Calculated properties

formula; space group; functional; remark; E_mix (ref. ScGe2SbSe5 and ScGe2SbS5, both Cm) [meV/atom]
ScGe2SbSeS4; Cm, #8; RPA@r2SCAN; doubtful: the cell and its end members may not have kept one structure; 6.548